Simulation summary

Task: estimate the r2SCAN+U result for Mn₃B₇O₁₃Br (space group F4̄3c) (remark: has imaginary modes).
Answer: softest phonon mode frequency (negative if unstable) -46 cm⁻¹ and largest phonon frequency in the Brillouin zone 1270 cm⁻¹

Q: What does r2SCAN give for the strontium vanadium cobalt arsenide SrVCoAs₂ (space group I4̄m2)?
A: The mean atomic volume is 20.0 Å³/atom.

Task: estimate the r2SCAN result for Co2ZrAl (space group Fm-3m).
Answer: crystallographic density D_x 6.97 g/cm^3, energy above the convex hull of competing phases -85 meV per atom, E_coh per atom 5.18 eV atom⁻¹ and Fermi-level density of states 0.24 per eV per atom

Q: What does r2SCAN give for Ta7Ru (space group I4/mmm)?
A: The electronic density of states near the Fermi level (within about 0.2 eV) is 0.823 states/eV per atom, the isotropic shear modulus μ (Hill approximation) is 68.90 GPa, the polycrystalline Young's modulus (Hill) is 186.9 GPa, the C11 is 302.9 GPa, the C12 is 177.7 GPa and the C13 is 170.3 GPa.